Calculations on orthorhombic IrSr₂BaO₅ in No. 71 with r2SCAN meta-GGA yield an E_above_hull of 6 meV/atom, a cohesive energy of 5.37 eV/atom, a crystal density of 7.10 g/cm3 and a formation enthalpy with spin-orbit coupling of -2.387 eV/atom.
Calculations on monoclinic C₆H₇AgN₂O₂S in No. 14 with r2SCAN+rVV10 yield an E_above_hull of 267 meV/atom, a cohesive energy of 4.62 eV/atom and a crystal density of 2.45 g/cm3.
With r2SCAN meta-GGA, we obtain for monoclinic strontium scandate in No. 15 an E_above_hull of 29 meV/atom, a cohesive energy of 6.65 eV/atom and a crystal density of 4.28 g/cm3. Experimentally, SrSc2O4 (Pnma) has a density of 4.59 g/cm³.
Calculations on RbCdRhBr6 in P312 with r2SCAN+rVV10 yield an E_above_hull of 60 meV/atom, a cohesive energy of 2.88 eV/atom and a crystal density of 4.31 g/cm3.